Computed values

At the r2SCAN level, Lu3Ge4 [Cmcm, no. 63] shows an abs. cross section per particle volume (small sphere in water, 400–700 nm) of 12 μm²/μm³ and an abs. cross section per particle volume (small sphere in water, 700–1350 nm) of 3.8 μm²/μm³. According to r2SCAN, a C–La defect pair (C(O)–La(Zr)) in monoclinic ZrO2 [P2_1/c, no. 14] has an E(+3/0) - E_VBM of 2.25 eV, an E(0/−1) - E_VBM of 2.53 eV and an E(−1/−3) - E_VBM of 2.86 eV. According to r2SCAN, KEuIrH6 [F-43m, no. 216] has an avg. on-site spring constant k of K of 62 N/m, an avg. on-site spring constant k of Eu of 65 N/m, an avg. on-site spring constant k of Ir of 516 N/m and an avg. on-site spring constant k of H of 91 N/m. At the r2SCAN+rVV10 shifted to the HSE06 gap level, AgI2 [P-1, no. 2] shows a calculated energy difference ΔE (absorption onset minus band gap) of 0.07 eV, a direct absorption edge (α = 10 μm⁻¹) of 1.63 eV and a limiting efficiency of a 0.5-micrometre-thick solar cell based on the direct absorption spectrum of 29.3 %.